With r2SCAN+rVV10, we obtain for Sc3AsSe6 (#8) a magnetic moment of 0.00 μB per formula unit.
With r2SCAN, we obtain for Fe2Si (#63) a magnetic moment of 4.52 μB per formula unit.
With r2SCAN, we obtain for Ta3FeRu2 (#65) a magnetic moment of 0.00 μB per formula unit.
With r2SCAN, we obtain for CaSO4 (I41/a) a magnetic moment of 0.00 μB per formula unit.
Calculations on Sc3IrO6 (#148) with HSE06 yield a magnetic moment of 0.00 μB per formula unit.
With r2SCAN+U, we obtain for Li2FePuO6 (#146) a magnetic moment of 6.0 μB per formula unit.
With r2SCAN+U, we obtain for NaMgCo2F8 (#65) a magnetic moment of 0.00 μB per formula unit.
Calculations on ZrSiSe (#129) with r2SCAN yield a magnetic moment of 0.00 μB per formula unit.
Calculations on TaFeIrNi (#47) with PBEsol yield a magnetic moment of 1.60 μB per formula unit.
Calculations on SrRuSi3 (#107) with PBE yield a magnetic moment of 0.00 μB per formula unit.
With PBE, we obtain for Na3CoO3 (#217) (remark: another spin order may be lower) a magnetic moment of 4.00 μB per formula unit.
With r2SCAN, we obtain for Ce3GeN (#221) (remark: another spin order may be lower) a magnetic moment of 2.80 μB per formula unit.
Calculations on RbVO3 (#99) with r2SCAN+rVV10 yield a magnetic moment of 0.00 μB per formula unit.
Calculations on Pb2MnO3 (#164) with PBEsol+SOC (remark: another spin order may be lower) yield a magnetic moment of 3.99 μB per formula unit.
With r2SCAN, we obtain for TlNi2Se2 (#139) a magnetic moment of 0.00 μB per formula unit.
Calculations on Y2MnNi4Sb3 (#115) with LDA (remark: another spin order may be lower) yield a magnetic moment of 3.55 μB per formula unit.